Simulation summary

Task: estimate the r²SCAN result for Ce$_3$UN$_6$ [R$\bar{3}$, rhombohedral].
Answer: valence-band hole effective mass within the ab plane 5.9 mₑ and hole effective mass along the c axis 6.6 mₑ

Task: estimate the r2SCAN with HSE06 band edges result for an Y antisite on the La site ($\mathrm{Y_{La}}$) in La$_3$YO$_6$ [R$\bar{3}$, rhombohedral].
Answer: number of unpaired electrons (q = +2) 0.00, number of unpaired electrons (q = +1) 1, number of unpaired electrons (q = 0) 0.00 and number of unpaired electrons (q = -1) 1

Task: estimate the r2SCAN+SOC result for Pt$_5$Se$_6$Te$_4$ [P3m1, trigonal] (under uniaxial strain of +0.75% in the [11$\bar{2}$0] direction).
Answer: computed energy band gap 0.00 eV

Q: What does r²SCAN give for HfFeGe [P$\bar{6}$2m, hexagonal]?
A: The logarithmic volume derivative of the magnetic moment is 1.86 and the B is 145 GPa.

Q: What does r2SCAN+rVV10 give for WMoSe$_4$ [P$\bar{3}$m1, trigonal]?
A: The avg. on-site spring constant k of W is 374 N/m, the avg. on-site spring constant k of Mo is 356 N/m and the avg. on-site spring constant k of Se is 197 N/m.

Task: estimate the r²SCAN result for CaAl$_2$Se$_2$S$_2$ [Cccm, orthorhombic].
Answer: bulk modulus divided by modulus of rigidity 1.84, speed of longitudinal sound waves 4.72 km/s, transverse wave speed c$_T$ 2.65 km/s, average elastic wave velocity v$_m$ 2.95 km/s, θ$_D$ 306 K and κ$_L$,min 0.68 W/(m K)

Q: What does r²SCAN give for Mg$_4$InGa [P4/mmm, tetragonal]?
A: The electronic density of states at the Fermi level N(E$_F$) is 0.42 per eV per atom.

Q: What does r²SCAN give for Ti$_2$CrNi [P4/mmm, tetragonal]?
A: The ρλ figure of merit along the worst transport axis is 11.9 ×10⁻¹⁶ Ω m² and the current spin polarization is -19 %.

Task: estimate the r²SCAN result for TaRu$_6$In$_5$ [Cmmm, orthorhombic].
Answer: Ta 5d orbital occupancy per atom 3.6, DOS-weighted average of E − E$_F$ over occupied Ta 5d states -2.84 eV, Ru 4d orbital occupancy per atom 7.5, DOS-weighted average of E − E$_F$ over occupied Ru 4d states -1.80 eV, In 5s orbital occupancy per atom 0.9 and DOS-weighted average of E − E$_F$ over occupied In 5s states -6.50 eV

Task: estimate the HSE06+BSE result for Cs2PdH3Cl [Amm2].
Answer: excitation energy of the lowest-lying bright excitonic state 2.599 eV

Q: What does r²SCAN give for Mg$_3$Au$_2$ [I4/mmm, tetragonal]?
A: The abs. cross section per particle volume (small sphere in water, 400–700 nm) is 11 μm²/μm³ and the abs. cross section per particle volume (small sphere in water, 700–1350 nm) is 2.2 μm²/μm³.

Q: What does rVV10 give for a sheet of TaWS3Se [Pm] (3 layers)?
A: The cleavage energy is 0.50 J/m².

Task: estimate the r2SCAN and r2SCAN+rVV10 result for RbCaBr$_3$ [Pnma, orthorhombic].
Answer: maximum polar-mode LO frequency ω$_{LO}$ 249 cm-1

Q: What does r2SCAN+U give for Mn3NpO6F2 [C2/m]?
A: The energy above the ground-state hull is 51 meV/atom, the mass per unit volume is 6.01 g/cm³ and the formation energy with SOC is -2.588 eV per atom.

Task: estimate the r²SCAN result for normal spinel MgIn$_2$O$_4$.
Answer: cell volume per atom 12.8 Å³/atom

Q: What does r²SCAN give for Hf$_2$ZrGa$_2$ [P4/mbm, tetragonal]?
A: The formation enthalpy is -0.53 eV per atom.

Task: estimate the r2SCAN+U result for the Sr$_2$FeRuO$_6$(20$\bar{1}$) surface [C2/m, monoclinic] (outermost layer a half-occupied layer of Fe, subsurface O, from the bulk band edges).
Answer: E$_{vac}$ − E$_{CBM}$ 2.96 eV

Task: estimate the r²SCAN result for MgIr$_4$Si$_6$ [I$\bar{4}$2m, tetragonal].
Answer: density of states at the Fermi level with spin-orbit coupling 0.12 per eV per atom and binding energy per atom relative to free atoms (SOC included) 5.62 eV per atom

Task: estimate the r²SCAN result for ScIr$_3$Al$_2$ [P4/mmm, tetragonal].
Answer: modulus of rigidity 90.1 GPa, modulus of elasticity 238 GPa, ν 0.32, mass per unit volume 12.9 g/cm³, B 221 GPa and universal anisotropic index 1.9

Task: estimate the r²SCAN result for NaLaMgH6 [P3].
Answer: valence-band hole effective mass within the ab plane 3.4 mₑ and hole effective mass along the c axis 0.38 mₑ

Task: estimate the r2SCAN+U result for BaCo3O6 [C2/m].
Answer: modulus of rigidity 56.4 GPa, modulus of elasticity 146 GPa, ν 0.30, mass per unit volume 5.35 g/cm³, B 116 GPa and universal anisotropic index 2.9

Task: estimate the r2SCAN+U result for Na$_4$CoTeO$_6$ [P2/c, monoclinic] (T/K = 600).
Answer: median heat-carrier MFP 11 nm, median group velocity v$_g$ of the heat carriers 3.3 km/s and median phonon lifetime (heat-carrying modes) 3.0 ps

Task: estimate the HSE06 with spin–orbit coupling result for SnNS [P2$_1$/c, monoclinic].
Answer: intrinsic conductivity per unit relaxation time (σ/τ) along the best-conducting principal axis at T = 900 K 0.00023 ×10¹⁸ per Ω m s and undoped σ/τ along the second-best conducting axis at 900 K 0.00023 ×10¹⁸ per Ω m s

Q: What does optB86b-vdW give for Ta$_2$Si [I4/mcm, tetragonal] (biaxially strained by -1.2% in the (110) plane)?
A: The density of electronic states g(E) within roughly 0.2 eV on either side of the Fermi level is 0.550 states/eV per atom.